DFT results

When W3Ta5 (P2/m) is calculated with EAM (force field), the cell volume is 136.9 Å³ and the number of atoms in the cell is 8.
When AgAlSe2 (P-4m2) is calculated with DFT-PBEsol, the cell volume (4 atoms) is 95.88 Å³.